Computed values

[r2SCAN+rVV10 with HSE06 band edges] antiperovskite SnSr₃O (Pm3̄m), substitutional N on the Sn site, in the growth that favours it most (remark: further charges may be stable): defect formation energy ΔHD,q (q = +1, EF = EV) = 2.90 eV, defect formation energy ΔHD,q (q = 0, EF = EV) = 3.02 eV, defect formation energy ΔHD,q (q = -1, EF = EV) = 3.76 eV